Calculations on ordered CdTe<sub>0.2</sub>S<sub>0.8</sub> in P3m1 with r2SCAN+rVV10 yield an E<sub>hull</sub> of 31 meV/atom, an E<sub>coh</sub> of 2.85 eV per atom, a ρ of 5.07 g/cm³ and a formation energy with SOC of -0.698 eV per atom.
Calculations on BaIrRhB<sub>2</sub> in F222 with MACE-MPA-0 (machine-learned potential) yield a volume per atom of 18 Å^3/atom.
Calculations on LiBa5Nb4O15 in R-3m with DFT (r2SCAN) yield a MFA critical temperature T<sub>c</sub> of 328 K and an asymptotic Curie temperature of 328 K.
Calculations on AgHg2AlTe4 in I-42m (start: r²SCAN, carriers: electrons) with G0W0@r2SCAN, with spin-orbit coupling where it matters, at 300 K yield an electron DOS effective mass (G0W0) of 0.07 mₑ.
With DFT (r2SCAN), we obtain for ZnIn<sub>2</sub>SnO<sub>6</sub> in R3 (-1.2% uniaxial deformation along [0001]) a lowest optical phonon frequency at Γ (imaginary shown as negative) of 117.0 cm-1, an average ε<sub>∞</sub> of 4.370 and a direction-averaged n(0) of 2.091.
Calculations on NiPt in C2/m with PBEsol+DMFT yield a largest screened d-shell local moment in the paramagnetic phase of 0.335 Bohr magnetons, a largest instantaneous d-shell magnetic moment of 1.062 Bohr magnetons and a m*/m<sub>band</sub> of 1.681.
With r2SCAN+rVV10, we obtain for InSb<sub>2</sub>S<sub>4</sub>Cl in C2/m (remark: without LO-TO splitting) a top zone-centre optical mode of 343 cm-1.
With DFT (r2SCAN), we obtain for Mg<sub>2</sub>Au<sub>8</sub>Ge in Immm a mean Bader charge on magnesium atoms of 1.66 e, a mean Bader charge on gold atoms of -0.49 e and a mean Bader charge on germanium atoms of 0.61 e.